DFT-r2SCAN run on NaHTe in P21/m, monoclinic finished: conventional cell volume (Z = 2) = 144.0 Å³, volume per atom = 23.99 Å³
rev-vdW-DF2 run on TiW2S3Se3 in P3m1 finished: unit cell volume (Z = 1) = 174.1 Å³
r2SCAN+D4 run on SbCl5 in C2/c finished: volume of the unit cell = 728.6 Å³, number of atoms in the cell = 24
DFT (LDA) run on Au2HgSiS3Se in Cm, monoclinic finished: volume of the conventional unit cell (Z = 2) = 341.0 Å³, volume per atom = 21.31 Å³
DFT-PBEsol run on Ta2O5 in Cmmm, orthorhombic finished: cell volume V = 193.5 Å³, number of formula units Z = 2
DFT-r2SCAN run on Ag2CuTiSe4 in I-4, tetragonal finished: conventional cell volume (Z = 2) = 390.1 Å³
r2SCAN+rVV10 run on Ta2Nb2CN in P3m1, trigonal finished: conventional cell volume = 81.85 Å³, number of atoms in the cell = 6
PET-OMat-S+D3(BJ) (machine-learned potential) run on Sb4Te2S in R-3m, rhombohedral (remark: doubtful: it relaxed to a cell whose proportions differ from the given one's by over 8%) finished: unit cell volume (hexagonal axes, 21 atoms) = 613.2 Å³